First-principles data

MgCoAl4 in Pmma by r2SCAN => permittivity at 633 nm (ε1) 5.0, permittivity at 633 nm (ε2) 35
C20H15N3O in P-1 by r2SCAN+rVV10 => energy above hull 212 meV/atom, cohesive energy 5.31 eV/atom, density 1.39 g/cm³